According to DFT-HSE06, ordered Si₀.₂Ge₀.₈ (R-3m) has a volume of the unit cell (hexagonal axes, 30 atoms) of 665.8 Å³.
At the DFT (LDA) level, ZnPS₃ (R-3) shows a volume of the unit cell (hexagonal axes) of 554.8 Å³ and a number of atoms in the cell of 30.